Calculated properties

[r²SCAN+rVV10] Nb2SeS3 (P3m1): electric field gradient (EFG) V_zz at selenium nuclei = -7.57 ×10²¹ V/m², (V_xx − V_yy)/V_zz at the Se site = 0.00
[PBEsol+DMFT] YMn2SnSi (I4mm), +2% [110] uniaxial strain: max. long-lived d moment (PM state) = 2.364 μ_B, largest instantaneous d-shell magnetic moment = 2.873 μ_B